First-principles data

With LDA, we obtain for hexagonal Zr3Ti3Sn2Pb (No. 189) an average DOS within approximately ±0.2 eV of the Fermi level of 0.692 states/eV per atom.
With r²SCAN, we obtain for monoclinic LaInS3 (No. 11) a conduction-band effective mass of 0.66 mₑ.
Calculations on monoclinic Th2O(AsO3)(AsO4) (No. 8) with r²SCAN yield a m*_DOS (electrons) of 6.2 mₑ, an electron effective density of states (Nc) at room temperature of 3.8e+20 cm^-3, an energy of the next conduction band above the lowest one of 0.42 eV, an effective mass of holes of 3.6 mₑ, a hole DOS mass mdh of 10 mₑ and an effective density of states at the valence band edge at room temperature of 8.5e+20 cm^-3.
Calculations on Au2InGaO4 (Pnnm) with HSE06 yield a computed bandgap energy of 1.07 eV.
Calculations on ScPuS3 (Pnma) with r²SCAN shifted to the HSE06 gap yield a n∞ of 2.60, a clamped-ion dielectric permittivity ε(∞) of 6.74, a refractive index n (λ = 589 nm) of 2.86, a birefringence Δn at long wavelengths of 0.038, an optical anisotropy Δn (589 nm) of 0.012 and a direct optical absorption onset E_onset at 1 μm⁻¹ of 2.38 eV.
With r²SCAN, we obtain for tetragonal BaHg2Tl2 (No. 136) a per-atom electron population of the occupied Tl(6p) states of 2.1 and a Tl 6p-band center vs. EF (occupied states) of -2.63 eV.
With r²SCAN, we obtain for orthorhombic ordered Sr0.5Ca1.5Si (No. 26) a mean ε∞ of 12.37.
With r²SCAN+rVV10, we obtain for orthorhombic Sr2GaSbTe5 (No. 36) a shear elastic modulus of 18.3 GPa, an E of 47.1 GPa, a ν of 0.29, a D_calc of 5.64 g/cm^3, a modulus of hydrostatic compression of 36.4 GPa and a universal anisotropy index A^U of 1.1.
With r²SCAN+rVV10, we obtain for orthorhombic SrLaAgTe3 (No. 62) a heat of formation of -1.47 eV per atom.
With r²SCAN, we obtain for monoclinic Pd8Pt2Cu (No. 12) an absolute local spin moment on Pd including SOC of 0.00 Bohr magnetons, an absolute local spin moment on Pt including SOC of 0.00 Bohr magnetons and a net spin moment with SOC of 0.00 μB per formula unit.
With EV93, we obtain for tetragonal Cs2NiBrCl5 (No. 107) a median photon energy hν for optical transitions of 3.613 eV.
With r²SCAN+rVV10, we obtain for the (001) facet of orthorhombic potassium calcium bromide (KCaBr3) (No. 62) (terminated by 2 Br, with Br beneath) an occupied surface-state level above the bulk VBM of 0.27 eV, a lowest empty surface level below the bottom of the conduction band of 0.15 eV and a tensile surface stress τ averaged over in-plane directions of 0.2 N/m.
With r²SCAN, we obtain for UGeH (Cmcm) an absolute local spin moment on U including SOC of 1.95 Bohr magnetons and a net spin moment with SOC of 2.78 μB per formula unit.
Calculations on tetragonal Cu2CdGeTe4 (No. 121) with HSE06 yield a computed bandgap energy of 0.68 eV.
Calculations on Ag2InF5 (Pnma) with r²SCAN shifted to the HSE06 gap yield a direct optical absorption onset E_onset at 1 μm⁻¹ of 3.77 eV, a computed absorption threshold measured from the band-gap energy of 0.97 eV, a direct optical absorption onset E_onset at 10 μm⁻¹ of 5.99 eV, an absorption coefficient at 589 nm from direct transitions of 0.00 per μm and a limiting efficiency of a 0.5-micrometre-thick solar cell based on the direct absorption spectrum of 1.1 %.
Calculations on the (110) pyrite-type osmium disulfide surface (S-terminated, with Os2S2 beneath) with r²SCAN yield a specific surface energy of 1.80 J/m^2.
With r²SCAN, we obtain for NiMnSe2 (P-3m1) (at 300 K) a median phonon mean free path for heat conduction of 7.6 nm, a median group velocity vg of the heat carriers of 2.3 km/s and a κ-weighted median phonon relaxation time of 3.5 ps.
Calculations on orthorhombic Li2HfSe2S (No. 71) with r²SCAN shifted to the HSE06 gap yield a computed absorption threshold measured from the band-gap energy of 0.38 eV, a direct optical absorption onset E_onset at 10 μm⁻¹ of 2.26 eV and a limiting efficiency of a 0.5-micrometre-thick solar cell based on the direct absorption spectrum of 17.9 %.
Calculations on the InAlAs (18.75% In)/AlGaAs (68.75% Al) interface, strained to GaAs (001) with HSE06+SOC yield a CBO (Al0.6875Ga0.3125As − In0.1875Al0.8125As) of 0.115 eV, a VBO (In0.1875Al0.8125As − Al0.6875Ga0.3125As) of -0.009 eV, a computed Eg(In0.1875Al0.8125As) of 1.848 eV and a computed Eg(Al0.6875Ga0.3125As) of 1.954 eV.
With r²SCAN, we obtain for cubic ScMg3 (No. 225) an unscreened Drude ħω_p of 4.68 eV, a first (lowest) plasmon energy of 11.36 eV, a −ε1/ε2 at 633 nm of 0.60, a fraction of incident sunlight absorbed by an opaque specimen of 37 %, a T_vis of a 10 nm film of 28 % and a mean imaginary dielectric constant ε₂ due to interband transitions at wavelengths of 800 to 2500 nm of 34.
With r²SCAN, we obtain for monoclinic Y3Sc3Ni (No. 12) a distance between the nearest scandium and nickel atoms of 2.47 Å, a distance between the nearest yttrium and nickel atoms of 2.69 Å and a dNN(Sc–Sc) of 3.26 Å.
Calculations on hexagonal ScHfN (No. 187) with r²SCAN yield a ρλ figure of merit for c-axis transport of 32.21 10⁻¹⁶ Ω m².
With r²SCAN, we obtain for orthorhombic Y2TaCo2 (No. 71) a stiffness matrix element C11 of 120 GPa, a stiffness matrix element C12 of 111 GPa, a stiffness matrix element C13 of 68.9 GPa, a stiffness matrix element C22 of 156 GPa, a stiffness matrix element C23 of 47.2 GPa and a stiffness matrix element C33 of 150 GPa.
Calculations on lithium at an interstitial site in fluorite calcium fluoride (at the allowed chemical potentials that minimize its formation energy) with r²SCAN with HSE06 band edges yield a formation energy at the VBM for charge state +1 of -6.00 eV.